Task: estimate the r2SCAN + SOC result for Al$_{5}$AgTe$_{8}$ (P$\bar{4}$2m, #111) (remark: The undoped crystal's own electrons and holes change the coefficient by 10 μV/K or more up to 10¹⁸ per cm³ at 900 K, and the second set's often at heavier doping and lower temperature too. Those values hang on the gap, and on giving electrons and holes the same relaxation time. r2SCAN usually makes a gap too narrow. HSE06 gives these bands a gap of 1.63 eV).
Answer: undoped Seebeck coefficient with scattering by density of states (900 K) -394 μV/K

Task: estimate the r2SCAN result for Al$_{2}$Ag (P$\bar{3}$m1, #164).
Answer: electron phonon coupling lambda 0.31, three lowest branches share of lambda 29 %, superconducting temperature 0.00 K, superconducting temperature anisotropic 0.00 K, Sommerfeld coefficient with phonon enhancement 2.3 mJ/(K² mol of formula units) and states of both spins at Fermi level 0.25 per eV per atom

Task: estimate the r2SCAN result for the (001) IrY$_{2}$Si$_{2}$ surface (C2/m, #12) (top layer Y, then Si).
Answer: outer atoms move out from slab middle (Y) -0.03 Å

Q: What does r2SCAN give for Pb$_{4}$SiGe$_{3}$ (P3m1, #156) (at the lattice parameters of Sn$_{4}$SiGe$_{3}$)?
A: The mean distance to the nearest neighbour is 2.572 Å and the mean distance from the Pb site to its 4 nearest neighbours is 2.673 Å.

Task: estimate the HSE06 + SOC result for valence-band holes in barium yttrium oxide (Pnma, #62).
Answer: Seebeck coefficient at 300 K (doping 1e+18 per cm³) 674 μV/K, Seebeck coefficient at 300 K (doping 1e+19 per cm³) 476 μV/K, Seebeck coefficient at 300 K (doping 1e+20 per cm³) 283 μV/K and Seebeck coefficient at 300 K (doping 1e+21 per cm³) 112 μV/K

Task: estimate the r2SCAN+U result for NbNi$_{3}$O$_{6}$ (P$\bar{3}$m1, #164) (remark: the magnetic order is undecided).
Answer: net magnetic moment 0.00 μB/atom

Q: What does r2SCAN+rVV10 give for SnSr$_{2}$I$_{6}$ (C2/m, #12)?
A: The energy above hull is 12 meV/atom, the cohesive energy is 3.24 eV/atom, the density is 4.43 g/cm³ and the formation energy with spin-orbit coupling is -1.439 eV/atom.

Task: estimate the r2SCAN shifted to the HSE06 gap result for Pt$_{4}$CaP$_{6}$ (C2/c, #15).
Answer: theoretical onset above band gap 0.33 eV, onset of direct absorption at 10 per μm 1.67 eV, direct absorption at 589 nm 21 per μm and efficiency of an ideal solar cell 0.5 μm thick by direct absorption 16.5 %

Q: What does r2SCAN+U+rVV10 give for V$_{3}$O$_{2}$F$_{13}$ (P$\bar{1}$, #2)?
A: The density is 2.97 g/cm³ and the energy above competing phases is 74 meV/atom.

Task: estimate the r2SCAN+rVV10 result for cadmium iodide (P3m1, #156).
Answer: exfoliation energy 12.6 meV/Å², exfoliation energy 66 meV/atom and layer ionisation energy 6.64 eV

Q: What does r2SCAN give for the (001) V$_{5}$SiB$_{2}$ surface (I4/mcm, #140) (top layer a half-occupied layer of Si, then 2 V)?
A: The work function is 4.69 eV.

Task: estimate the r2SCAN+rVV10 result for TaBiF$_{8}$ (P2$_{1}$/m, #11).
Answer: mean phonon frequency (Bi) 105 cm-1, mean phonon frequency (Ta) 179 cm-1 and mean phonon frequency (F) 299 cm-1

Q: What does r2SCAN give for Ru$_{4}$CaSi$_{2}$ (Cmmm, #65)?
A: The formation energy is -0.49 eV/atom.

Task: estimate the r2SCAN result for Al$_{7}$Mg$_{2}$Ba$_{3}$ (R$\bar{3}$m, #166).
Answer: unscreened plasma energy of free electrons 4.19 eV, least unscreened plasma energy over polarisations 3.83 eV, lowest plasmon 11.28 eV, plasmonic quality −ε1/ε2 at 633 nm 0.26, sunlight absorbed by an opaque piece 35 % and daylight through a 10 nm film 19 %

Task: estimate the r2SCAN result for In$_{3}$Au$_{2}$Cs (P$\bar{3}$m1, #164).
Answer: volume 31.4 Å³/atom

Task: estimate the r2SCAN+rVV10 result for CuK$_{2}$Br$_{2}$Cl (Cmcm, #63).
Answer: nearest neighbours (Cu–Br) 2.38 Å, nearest neighbours (Cu–Cl) 2.42 Å and nearest neighbours (K–Cl) 3.09 Å

Q: What does r2SCAN+rVV10 give for I4/mmm Ca4Sb2O(001) on Pm-3m Ca3BiN(100), fit 2?
A: The work of separation is 1.10 J/m², the shortest distance across is 2.22 Å and the interface dipole is 0.368 eV.

Q: What does HSE06 + SOC give for SnMgTe$_{2}$ (R$\bar{3}$m, #166)?
A: The undoped conductivity over relaxation time (300 K) is 1.9 ×10¹⁸ per Ω m s, the undoped conductivity over relaxation time (600 K) is 4.3 ×10¹⁸ per Ω m s and the undoped conductivity over relaxation time (900 K) is 7.7 ×10¹⁸ per Ω m s.

Task: estimate the r2SCAN result for Ta4Mo (I4/mmm).
Answer: volume 17.5 Å³/atom

Task: estimate the r2SCAN+U result for AmNiLiF$_{6}$ (P$\bar{3}$1c, #163).
Answer: distance to the next valence band of its spin 0.00 eV and distance to the valence top of the other spin 2.38 eV

Task: estimate the r2SCAN result for In$_{5}$Co$_{2}$Zr$_{2}$Hf$_{2}$ (Pbam, #55).
Answer: shear modulus 47 GPa and Young's modulus 122 GPa

Q: What does r2SCAN and r2SCAN+rVV10 give for Ga$_{3}$AsTe$_{2}$Se (Cm, #8)?
A: The largest Pockels coefficient is 5.71 pm/V, the largest n3r is 166 pm/V and the largest n3r over the permittivity along the field is 13.2 pm/V.

Q: What does r2SCAN give for InCu$_{2}$Mg$_{2}$Sc$_{5}$ (P4/mbm, #127)?
A: The absorption of a small sphere in water (400 to 700 nm) is 22 μm²/μm³ and the absorption of a small sphere in water (700 to 1350 nm) is 7.0 μm²/μm³.

Task: estimate the r2SCAN result for Y2Au2Al3 (C2/m).
Answer: states at the Fermi level per eV per atom of its element (Y 4d) 0.50, states at the Fermi level per eV per atom of its element (Au 5d) 0.065 and states at the Fermi level per eV per atom of its element (Al 3p) 0.24

Q: What does r2SCAN give for Rh$_{3}$LaP$_{2}$ (C2/m, #12)?
A: The nearest neighbours (Rh–P) is 2.28 Å and the nearest neighbours (La–P) is 2.99 Å.

Q: What does GFN1-xTB (tight binding) give for W2MoReS8 (Imm2)?
A: The density of states within about 0.4 eV of the Fermi level is 0.223 states/eV per atom.

Q: What does HSE06 give for the (101) SnZnAsP surface (I2$_{1}$2$_{1}$2$_{1}$, #24) (top layer a half-occupied layer of P, then Zn, from the bulk band edges)?
A: The surface ionization energy is 5.09 eV.

Task: estimate the r2SCAN result for Pb$_{2}$Sn$_{5}$Si$_{3}$ (Imm2, #44) (-0.5% equibiaxial strain in (001)).
Answer: lattice constant a 4.338 Å, lattice constant b 4.426 Å, lattice constant c 32.38 Å, density 5.834 g/cm³, mean distance to the nearest neighbour 2.684 Å and shortest distance from Sn to its first shell of neighbours 2.626 Å

Q: What does r2SCAN+U give for CoLa$_{4}$O$_{8}$ (C2/c, #15)?
A: The net magnetic moment is 0.08 μB/atom.

Q: What does r2SCAN + SOC give for C$_{5}$H$_{9}$NO$_{6}$P$_{2}$S (P$\bar{1}$, #2)?
A: The valence spin splitting is 0.00 meV, the valence spin splitting coefficient α is 0.00 eV Å, the conduction spin splitting is 0.00 meV and the conduction spin splitting coefficient α is 0.00 eV Å.

Task: estimate the r2SCAN result for Bi2WO6 (Pca21).
Answer: refractive indices for light polarised (along a) 2.394, refractive indices for light polarised (along b) 2.401 and refractive indices for light polarised (along c) 2.355

Task: estimate the GW (G0W0@PBE) result for the (001) CdSr$_{2}$O$_{3}$ surface (Immm, #71) (thickness t = 10.4 Å).
Answer: theoretical band gap 2.23 eV